Crystal; Symmetry; Method; Remark; Result
InGaAlP₃; Cc, monoclinic; GGA-PBEsol; without LO-TO splitting; highest optical phonon frequency at Γ 433 1/cm
Pb2MgTeO6; Fm-3m; r²SCAN; -; "E above hull 6 meV per atom; cohesive energy Ec 4.28 eV atom⁻¹; volumetric mass density 8.64 g/cm3; formation enthalpy with spin-orbit coupling -1.537 eV atom⁻¹"